According to r²SCAN, Nb<sub>4</sub>Mo<sub>2</sub>Ga<sub>3</sub>C<sub>3</sub> (C2/c) has an average Bader charge of Nb of 1.32 e, an average Bader charge of Mo of 0.77 e, an average Bader charge of Ga of -0.54 e and an average Bader charge of C of -1.73 e.
At the r²SCAN level, NpCuAs2 (P4/nmm) shows an average Bader charge of Np of 1.53 e, an average Bader charge of Cu of 0.12 e and an average Bader charge of As of -0.82 e.
According to r²SCAN, La2Au3Zn (Fmmm) has an average Bader charge of La of 1.61 e, an average Bader charge of Au of -1.06 e and an average Bader charge of Zn of -0.05 e.
According to r²SCAN, Co<sub>4</sub>Ge<sub>5</sub> (P-4c2) has an average Bader charge of Co of -0.18 e and an average Bader charge of Ge of 0.15 e.
At the r²SCAN level, Sc<sub>4</sub>ZrIn<sub>3</sub> (I4/mmm) shows an average Bader charge of Sc of 1.24 e, an average Bader charge of Zr of -0.45 e and an average Bader charge of In of -1.50 e.
At the r2SCAN+U level, YMnF<sub>7</sub> (P2<sub>1</sub>/c) shows an average Bader charge of Y of 2.45 e, an average Bader charge of Mn of 2.32 e and an average Bader charge of F of -0.68 e.
At the r2SCAN+rVV10 level, OsC<sub>3</sub>O<sub>3</sub>I<sub>2</sub> (C2/m) shows an average Bader charge of Os of 0.96 e, an average Bader charge of C of 1.05 e, an average Bader charge of O of -1.16 e and an average Bader charge of I of -0.30 e.
At the r²SCAN level, Mg<sub>3</sub>Co<sub>4</sub>Si<sub>4</sub> (I-43m) shows an average Bader charge of Mg of 1.62 e, an average Bader charge of Co of -1.13 e and an average Bader charge of Si of -0.09 e.
At the r²SCAN level, La<sub>2</sub>RuIr<sub>3</sub>Ge<sub>4</sub> (P-4m2) shows an average Bader charge of La of 1.64 e, an average Bader charge of Ru of -0.47 e, an average Bader charge of Ir of -1.21 e and an average Bader charge of Ge of 0.21 e.
According to r2SCAN+rVV10, P<sub>2</sub>Se (P2<sub>1</sub>/m) has an average Bader charge of P of 0.12 e and an average Bader charge of Se of -0.24 e.
At the r²SCAN level, La<sub>3</sub>YAg<sub>2</sub> (Pmc2<sub>1</sub>) shows an average Bader charge of La of 0.94 e, an average Bader charge of Y of 1.19 e and an average Bader charge of Ag of -2.00 e.
At the r²SCAN level, Tl<sub>2</sub>Ru<sub>2</sub>O<sub>7</sub> pyrochlore shows an average Bader charge of Tl of 1.53 e, an average Bader charge of Ru of 2.00 e and an average Bader charge of O of -1.01 e.
At the r²SCAN level, NiPSe (P21/c) shows an average Bader charge of Ni of 0.34 e, an average Bader charge of P of 0.00 e and an average Bader charge of Se of -0.34 e.
According to r²SCAN, CoPt3 (R-3m) has an average Bader charge of Co of 0.56 e and an average Bader charge of Pt of -0.19 e.
According to r²SCAN, Ti<sub>3</sub>VNi<sub>12</sub> (P4/mmm) has an average Bader charge of Ti of 1.46 e, an average Bader charge of V of 1.14 e and an average Bader charge of Ni of -0.46 e.
At the r²SCAN level, Rh<sub>2</sub>AuZn<sub>8</sub> (C2/m) shows an average Bader charge of Rh of -0.73 e, an average Bader charge of Au of -0.93 e and an average Bader charge of Zn of 0.30 e.